* Hf4Zn2Al5 (space group #10): r2SCAN interband contribution to ε_2 at 3 eV 16, interband contribution to ε_2 at 5 eV 11
* Zr2Ni2Pd (space group #127): r2SCAN interband contribution to ε_2 at 0.5 eV 79, interband contribution to ε_2 at 0.75 eV 60, interband contribution to ε_2 at 1 eV 36, interband contribution to ε_2 at 1.25 eV 28, interband contribution to ε_2 at 1.5 eV 28, interband contribution to ε_2 at 2 eV 20
* Nb2V3B6 (space group #65): r2SCAN interband contribution to ε_2 at 0.5 eV 62, interband contribution to ε_2 at 0.75 eV 37, interband contribution to ε_2 at 1 eV 39, interband contribution to ε_2 at 1.25 eV 33, interband contribution to ε_2 at 1.5 eV 28, interband contribution to ε_2 at 2 eV 21
* MgZr2Al3 (space group #166): r2SCAN interband contribution to ε_2 at 3 eV 18, interband contribution to ε_2 at 5 eV 12